First-principles data

[r2SCAN] monoclinic Y₄Fe₄In [C2/m]: shortest Fe–Fe distance = 2.32 Å, NN Fe–In separation = 2.72 Å, NN Y–Fe separation = 2.99 Å
[r²SCAN+rVV10] monoclinic Na₂CeUTe₄ [P2/m]: hole effective mass along the a axis = 2.9 mₑ, b-axis hole effective mass = 5.1 mₑ
[r²SCAN+rVV10] rhombohedral RbNpSe₂ [R3̄m]: EFG tensor eigenvalue Vzz for Rb = -4.49 ×10²¹ V/m², quadrupole asymmetry parameter for rubidium = 0.02, absolute value of eQV_zz/h at the rubidium nucleus = 14.5 MHz, highest nuclear quadrupole resonance frequency of rubidium = 7.24 MHz, EFG tensor eigenvalue Vzz for Se = -0.37 ×10²¹ V/m², quadrupole asymmetry parameter for selenium = 0.00
[PBEsol] Cu2ZnAl [P3m1]: theoretical density = 6.78 g/cc, N(EF) = 0.23 per eV per atom
[Boltzmann equation in r²SCAN+U] tetragonal CaAg₂O₄ [I4₁/a]: relative contribution of phonon coherences to the lattice thermal conductivity at 300 K (BTE, r2SCAN+U) = 2.66 %, lattice thermal conductivity anisotropy κ_max/κ_min at 300 K (r2SCAN+U, BTE) = 1.12, minimum over directions of the lattice thermal conductivity κl at 300 K from Boltzmann transport using r2SCAN with a Hubbard U correction = 10.93 W m-1 K-1, r2SCAN+U average phonon linewidth-to-frequency ratio at 300 K = 1.1 %, r2SCAN+U direction-averaged lattice thermal conductivity κL at 300 K = 11.37 W m-1 K-1
[r2SCAN] Y4PdZn3 [P4/mmm]: EFG tensor eigenvalue Vzz for Pd = -1.71 ×10²¹ V/m², quadrupole asymmetry parameter for palladium = 0.00, absolute value of eQV_zz/h at the palladium nucleus = 27.3 MHz, highest nuclear quadrupole resonance frequency of palladium = 8.20 MHz
[r2SCAN] monoclinic YNi₂B₂ [C2/c]: single-crystal elastic constant C11 = 322 GPa, single-crystal elastic constant C12 = 119 GPa, single-crystal elastic constant C13 = 95.4 GPa, single-crystal elastic constant C22 = 213 GPa, single-crystal elastic constant C23 = 156 GPa, single-crystal elastic constant C33 = 293 GPa
[PBEsol+DMFT] hexagonal W₄TiC₅ [P6̄m2]: highest long-lived on-site d-electron moment in the paramagnetic (PM) phase = 0.218 μB, largest instantaneous d-electron local moment = 1.536 μB, quasi-particle mass in units of the bare band mass = 1.114